Simulation summary

According to hybrid DFT (HSE06), tetragonal Hf₃Te in I4̄, tetragonal has a volume of the conventional unit cell of 706.0 Å³ and a number of formula units Z of 8.

According to BEEF-vdW, monoclinic ZnCdHgO₃ in C2/m, monoclinic has a volume of the conventional unit cell of 341.8 Å³ and a number of atoms in the cell of 24.

According to DFT (r2SCAN), cubic MnPt₂Ga in Fm3̄m, cubic has a volume of the conventional unit cell of 236.7 Å³ and a number of formula units Z of 4.

According to MACE-MPA-0 (machine-learned potential), Cu3Se2 in P-421m has a volume of the conventional unit cell (10 atoms) of 180.5 Å³.

According to LAK, tetragonal RuIn₃ in P4₂/mnm, tetragonal has a volume of the conventional unit cell of 381.9 Å³, a number of atoms in the cell of 16 and a volume per atom of 23.87 Å³.

According to GAM, orthorhombic KRb₃H₄Po₄ in Imm2, orthorhombic has a volume of the conventional unit cell of 871.7 Å³ and a number of formula units Z of 2.

At the PET-MAD-S 1.6+D3(BJ) (machine-learned potential) level, In8TeSSe6 in Cm shows a volume of the conventional unit cell of 947.5 Å³ and a number of atoms in the cell of 32.

According to optB86b-vdW, orthorhombic TiOBr in Pmmn, orthorhombic has a volume of the conventional unit cell (6 atoms) of 107.3 Å³.

At the rev-vdW-DF2 level, trigonal In₃Ga₅Se₅S₃ in P3m1, trigonal shows a volume of the conventional unit cell of 407.7 Å³, a number of atoms in the cell of 16 and a volume per atom of 25.48 Å³.

According to hybrid DFT (HSE06), rhombohedral Ca₂Rh₃Ni in R3̄m, rhombohedral has a volume of the conventional unit cell (hexagonal axes, 18 atoms) of 304.1 Å³ and a volume per atom of 16.89 Å³.

According to DFT (r2SCAN), HfZr3As2P2 in P3m1 has a volume of the conventional unit cell of 154.2 Å³ and a number of formula units Z of 1.

At the PET-MAD-S 1.6 (machine-learned potential) level, orthorhombic Cd₄SeSPo₂ in Ama2, orthorhombic shows a volume of the conventional unit cell (32 atoms) of 1030 Å³.